Computed values

ordered Ga$_{0.5}$Al$_{0.5}$N (P3m1)
functional: DFT (LDA)
unit cell volume: 42.81 Å³
number of atoms in the cell: 4
volume per atom: 10.70 Å³

intermetallic Ni$_{4}$Ag (Immm)
functional: DFT (r2SCAN)
unit cell volume: 119.4 Å³
number of formula units Z: 2

platinum
functional: DFT (PBEsol)
unit cell volume: 60.22 Å³
number of atoms in the cell: 4

Pb3Sn2Se3S2 (Cm)
functional: DFT (LDA)
unit cell volume: 510.2 Å³
number of formula units Z: 2

potassium thallium bromide (KTl$_{3}$Br$_{4}$) (Pm$\bar{3}$m)
functional: r2SCAN+rVV10
unit cell volume (Z = 1): 285.8 Å³

calcium tungsten silicide (Ca$_{2}$W$_{3}$Si$_{4}$) (P2$_{1}$/c)
functional: DFT (r2SCAN)
unit cell volume: 299.7 Å³
number of atoms in the cell: 18

SnC$_{2}$N$_{2}$S$_{2}$ (P$\bar{1}$)
functional: r2SCAN+rVV10
unit cell volume (Z = 2): 272.8 Å³
volume per atom: 19.49 Å³

B2 PdLi
functional: DFT (r2SCAN)
unit cell volume (2 atoms): 26.17 Å³

copper zinc arsenide (CuZnAs) (P6$_{3}$mc)
functional: DFT (PBEsol)
unit cell volume: 105.3 Å³
number of atoms in the cell: 6
volume per atom: 17.55 Å³

SrMgO2 (P3121)
functional: DFT (r2SCAN)
unit cell volume (12 atoms): 183.6 Å³

germanium nitride (I$\bar{4}$3d)
functional: DFT (PBEsol)
unit cell volume: 316.2 Å³
number of atoms in the cell: 28

lead nickel tungstate (C2/m)
functional: DFT (PBEsol)
unit cell volume: 246.3 Å³
number of formula units Z: 2
volume per atom: 12.31 Å³

C15b ZrCu$_{5}$
functional: DFT (PBEsol)
unit cell volume (Z = 4): 313.9 Å³

Ga$_{2}$NAs (R3m)
functional: DFT (PBE)
unit cell volume (hexagonal axes, 12 atoms): 209.2 Å³
volume per atom: 17.43 Å³

β1-SiNi$_{3}$
functional: MACE-MPA-0 (machine-learned potential)
unit cell volume (Z = 1): 43.08 Å³

PdPtSbI (P3m1)
functional: DFT (PBE)
unit cell volume (4 atoms): 92.27 Å³